Formula; Symmetry; Functional; Result
Zr₂NpLi₂S₆; C2/m; r2SCAN; "Li–S nearest-neighbor distance 2.58 Å; Zr–S nearest-neighbor distance 2.59 Å; Np–S nearest-neighbor distance 2.75 Å"
Ce₂O₂S; P3̄m1; r2SCAN; "Ce–O nearest-neighbor distance 2.39 Å; Ce–S nearest-neighbor distance 3.01 Å"
Li₄Ge₂F; Cmmm; r2SCAN; "Li–F nearest-neighbor distance 1.94 Å; smallest germanium–germanium separation d_min 2.53 Å"
NaAg2CeBr6; R3; r2SCAN+U; "Ag–Br nearest-neighbor distance 2.84 Å; Ce–Br nearest-neighbor distance 2.93 Å; Na–Br nearest-neighbor distance 2.93 Å"
La2Pd2SiAs; P-6m2; r2SCAN; "Pd–As nearest-neighbor distance 2.50 Å; Pd–Si nearest-neighbor distance 2.50 Å; La–Pd nearest-neighbor distance 3.25 Å"
Mn₅LaSr₄O₁₃; Pm; r2SCAN+U; "Mn–O nearest-neighbor distance 1.86 Å; La–O nearest-neighbor distance 2.49 Å; Sr–O nearest-neighbor distance 2.58 Å"
Hf₂K₂O₅; Pnna; r2SCAN; "Hf–O nearest-neighbor distance 2.01 Å; K–O nearest-neighbor distance 2.55 Å"
Sr3Pd2Ag2Ge4; Immm; r2SCAN; "smallest germanium–germanium separation d_min 2.45 Å; Pd–Ge nearest-neighbor distance 2.51 Å; Ag–Ge nearest-neighbor distance 2.59 Å; Sr–Ag nearest-neighbor distance 3.36 Å; Sr–Pd nearest-neighbor distance 3.36 Å"
RhBaNaH₆; F4̄3m; r2SCAN; "Rh–H nearest-neighbor distance 1.66 Å; Ba–H nearest-neighbor distance 2.76 Å; Na–H nearest-neighbor distance 2.76 Å"
α-SnTe; -; r2SCAN+rVV10; Sn–Te nearest-neighbor distance 3.08 Å
LuSrIO₆; P3̄1c; r2SCAN; "I–O nearest-neighbor distance 1.89 Å; Lu–O nearest-neighbor distance 2.22 Å; Sr–O nearest-neighbor distance 2.55 Å"
alpha-ThSi₂; -; r2SCAN; "smallest silicon–silicon separation d_min 2.39 Å; Th–Si nearest-neighbor distance 3.16 Å"
Co₂FeMnP₂; Pmc2₁; r2SCAN; "Co–P nearest-neighbor distance 2.11 Å; Fe–P nearest-neighbor distance 2.17 Å; Mn–P nearest-neighbor distance 2.43 Å"
Fe₃LaGe₂; P6₃/mmc; r2SCAN; "Fe–Ge nearest-neighbor distance 2.43 Å; smallest iron–iron separation d_min 2.52 Å; La–Ge nearest-neighbor distance 3.13 Å"
Zn₄PtMg; P6/mmm; r2SCAN; "smallest zinc–zinc separation d_min 2.50 Å; Mg–Pt nearest-neighbor distance 2.70 Å"
Pt₃Rh₄Ru₂; C2/m; r2SCAN; "smallest ruthenium–ruthenium separation d_min 2.60 Å; Ru–Rh nearest-neighbor distance 2.64 Å; Ru–Pt nearest-neighbor distance 2.65 Å; Rh–Pt nearest-neighbor distance 2.68 Å"
FeB₁₂H₁₂; P1̄; r2SCAN+rVV10; "B–H nearest-neighbor distance 1.19 Å; Fe–H nearest-neighbor distance 1.99 Å"
PdRb₂Cl₂F₄; I4/mmm; r2SCAN; "Pd–F nearest-neighbor distance 1.93 Å; Pd–Cl nearest-neighbor distance 2.31 Å; Rb–F nearest-neighbor distance 3.15 Å"
La₄Sr₂As₃O₂; I4/mmm; r2SCAN+rVV10; "La–O nearest-neighbor distance 2.46 Å; Sr–O nearest-neighbor distance 2.46 Å; La–As nearest-neighbor distance 3.11 Å; Sr–As nearest-neighbor distance 3.18 Å"
C₆HF₃N₄; P2₁2₁2₁; r2SCAN+rVV10; "H–N nearest-neighbor distance 1.03 Å; C–N nearest-neighbor distance 1.15 Å; C–F nearest-neighbor distance 1.33 Å"
BaSb; P6̄m2; r2SCAN+rVV10; "smallest antimony–antimony separation d_min 2.99 Å; Ba–Sb nearest-neighbor distance 3.48 Å"
SnGaRhNiLa; P4/nmm; r2SCAN; "Ni–Ga nearest-neighbor distance 2.45 Å; Ni–Sn nearest-neighbor distance 2.54 Å; Rh–Sn nearest-neighbor distance 2.62 Å; La–Ga nearest-neighbor distance 3.26 Å"
AlGa₄Mg₃; Pmma; r2SCAN; "Mg–Ga nearest-neighbor distance 2.84 Å; Ga–Al nearest-neighbor distance 2.88 Å"
Ga₄Pd₂Hf₃; C2/m; r2SCAN; "Pd–Ga nearest-neighbor distance 2.52 Å; Hf–Ga nearest-neighbor distance 2.82 Å"
NiFeP; I4̄m2; r2SCAN; "Fe–P nearest-neighbor distance 2.28 Å; Ni–P nearest-neighbor distance 2.28 Å"
Zn₇Cu₄Sr₃; C2/m; r2SCAN; "Cu–Zn nearest-neighbor distance 2.47 Å; Sr–Cu nearest-neighbor distance 2.99 Å"
Mn₂CaSr₃O₅S₂; I4̄m2; r2SCAN; "Mn–O nearest-neighbor distance 1.93 Å; Sr–O nearest-neighbor distance 2.53 Å; Ca–S nearest-neighbor distance 2.70 Å"
LaCa₃Sr₂Te₆; C2/m; r2SCAN+rVV10; "Ca–Te nearest-neighbor distance 3.17 Å; La–Te nearest-neighbor distance 3.25 Å; Sr–Te nearest-neighbor distance 3.28 Å"
Sn₂Hg₂YbCa; P3m1; r2SCAN; "Hg–Sn nearest-neighbor distance 2.89 Å; Yb–Hg nearest-neighbor distance 3.13 Å; Ca–Hg nearest-neighbor distance 3.14 Å"
Y₃Ge₇; Cmmm; r2SCAN; "smallest germanium–germanium separation d_min 2.56 Å; Y–Ge nearest-neighbor distance 2.88 Å"
Sc2InAl; Cmmm; r2SCAN; "Sc–Al nearest-neighbor distance 3.07 Å; Sc–In nearest-neighbor distance 3.07 Å"
W₄Ta₅; I4/mmm; r2SCAN; "smallest tungsten–tungsten separation d_min 2.75 Å; smallest tantalum–tantalum separation d_min 2.80 Å"